Computed values

When KHf2N3 in P-3m1 is calculated with r²SCAN, the volume of the conventional unit cell (Z = 1) is 82.67 Å³.